| Compound | Symmetry | Theory | Result |
|---|---|---|---|
| Mg2PtAu4 | I4/mmm | r²SCAN | states at the Fermi level per eV per atom of its element (Pt 5d) 0.16; states at the Fermi level per eV per atom of its element (Au 5d) 0.068 |
| RbEu(SeO4)2 | C2/m, monoclinic | r²SCAN | electrons per atom (filled shells, Rb 4p) 6.0; band centre from the valence band top (filled shells, Rb 4p) -7.97 eV; electrons per atom (filled shells, Eu 5d) 1.1; band centre from the valence band top (filled shells, Eu 5d) -3.30 eV; electrons per atom (filled shells, Eu 4f) 6.2; band centre from the valence band top (filled shells, Eu 4f) -0.79 eV |